Computed values

* amorphous Ni54Pt28Al18: r2SCAN (remark: a learned potential made the glass; some cells are partly ordered) vibrational entropy at 300 K 3.96 k_B per atom, ZPE 34.2 meV atom⁻¹
* a-(Si0.42Hf0.32Ge0.26)O2: r2SCAN+rVV10 (remark: a learned potential made the glass; the cells have voids) vibrational entropy at 300 K 2.14 k_B per atom, ZPE 85.8 meV atom⁻¹
* a-Hf-Si-Al-O (cation ratio Hf:Si:Al = 55:26:19): r2SCAN+rVV10 (remark: a learned potential made the glass) vibrational entropy at 300 K 2.10 k_B per atom, ZPE 81.4 meV atom⁻¹
* a-IZO (Zn:In = 56:44): r2SCAN+rVV10 (remark: a learned potential made the glass) vibrational entropy at 300 K 2.81 k_B per atom, ZPE 57.9 meV atom⁻¹
* a-Si35.6O50.9N13.5: r2SCAN+rVV10 (remark: a learned potential made the glass) vibrational entropy at 300 K 1.55 k_B per atom, ZPE 106 meV atom⁻¹
* a-Zn-Si-Ge-O (cation ratio Zn:Si:Ge = 57:30:13): r2SCAN+rVV10 (remark: a learned potential made the glass) vibrational entropy at 300 K 2.36 k_B per atom, ZPE 78.0 meV atom⁻¹
* amorphous Si80B20 oxynitride with 50% N: r2SCAN+rVV10 (remark: a learned potential made the glass) vibrational entropy at 300 K 1.35 k_B per atom, ZPE 113 meV atom⁻¹
* a-Hf-La-Sr-O (cation ratio Hf:La:Sr = 58:34:8): r2SCAN+rVV10 (remark: a learned potential made the glass) vibrational entropy at 300 K 2.78 k_B per atom, ZPE 59.7 meV atom⁻¹
* amorphous germanium-silicon-tellurium (27 at.% Ge, 42 at.% Si and 31 at.% Te): r2SCAN+rVV10 (remark: a learned potential made the glass) vibrational entropy at 300 K 4.05 k_B per atom, ZPE 38.1 meV atom⁻¹
* a-ITZO (Zn:Sn:In = 70:18:12): r2SCAN+rVV10 (remark: a learned potential made the glass) vibrational entropy at 300 K 2.73 k_B per atom, ZPE 60.1 meV atom⁻¹
* amorphous silicon-carbon-nitrogen-oxygen (65 at.% Si, 8 at.% C, 18 at.% N and 9 at.% O, 2.671 g/cc): r2SCAN+rVV10 (remark: a learned potential made the glass) vibrational entropy at 300 K 1.78 k_B per atom, ZPE 85.7 meV atom⁻¹
* amorphous Zr67W21Si12: r2SCAN (remark: a learned potential made the glass) vibrational entropy at 300 K 4.40 k_B per atom, ZPE 28.7 meV atom⁻¹
* a-B0.5N0.5:H (8 at.% H, 2.595 g/cc): r2SCAN+rVV10 (remark: a learned potential made the glass) vibrational entropy at 300 K 0.729 k_B per atom, ZPE 159 meV atom⁻¹
* amorphous indium-gallium-selenium-sulfur (20 at.% In, 8 at.% Ga, 6 at.% Se and 66 at.% S): r2SCAN+rVV10 (remark: a learned potential made the glass) vibrational entropy at 300 K 4.03 k_B per atom, ZPE 37.3 meV atom⁻¹
* amorphous indium-silicon-tellurium (11 at.% In, 21 at.% Si and 68 at.% Te): r2SCAN+rVV10 (remark: a learned potential made the glass) vibrational entropy at 300 K 5.33 k_B per atom, ZPE 26.1 meV atom⁻¹
* amorphous Zn74Sn26 oxide: r2SCAN+rVV10 (remark: a learned potential made the glass) vibrational entropy at 300 K 2.69 k_B per atom, ZPE 60.7 meV atom⁻¹
* amorphous Zn46In26Sn15Ga13 oxide: r2SCAN+rVV10 (remark: a learned potential made the glass) vibrational entropy at 300 K 2.63 k_B per atom, ZPE 61.8 meV atom⁻¹
* amorphous Ca-doped SiO2 (6 cation % Ca): r2SCAN+rVV10 (remark: a learned potential made the glass) vibrational entropy at 300 K 1.72 k_B per atom, ZPE 103 meV atom⁻¹
* a-ZTO (Sn:Zn = 53:47): r2SCAN+rVV10 (remark: a learned potential made the glass) vibrational entropy at 300 K 2.57 k_B per atom, ZPE 64.3 meV atom⁻¹
* a-Si:H (12 at.% H, 2.144 g/cc): r2SCAN+rVV10 (remark: a learned potential made the glass) vibrational entropy at 300 K 2.30 k_B per atom, ZPE 75.6 meV atom⁻¹
* a-Si24.4B16.2O32.1N27.3: r2SCAN+rVV10 (remark: a learned potential made the glass) vibrational entropy at 300 K 1.37 k_B per atom, ZPE 119 meV atom⁻¹
* amorphous Co56B35Si9: r2SCAN (remark: a learned potential made the glass) vibrational entropy at 300 K 2.49 k_B per atom, ZPE 61.5 meV atom⁻¹
* a-Al-Ti-Zr-Hf-O (cation ratio Al:Ti:Zr:Hf = 29:27:25:19): r2SCAN+rVV10 (remark: a learned potential made the glass) vibrational entropy at 300 K 2.04 k_B per atom, ZPE 76.3 meV atom⁻¹
* a-Al43.2La2.3O27.3N27.3: r2SCAN+rVV10 (remark: a learned potential made the glass) vibrational entropy at 300 K 1.55 k_B per atom, ZPE 91.1 meV atom⁻¹